Calculated properties

Mn2RuSe4 in #12
functional: DFT (r2SCAN)
average Bader charge of Mn: 1.15 e
average Bader charge of Ru: 0.44 e
average Bader charge of Se: -0.69 e

LaYAl2O6 in #44, uniaxially strained by -1.6% along [100]
functional: DFT-PBEsol
effective mass of electrons: 0.79 m_e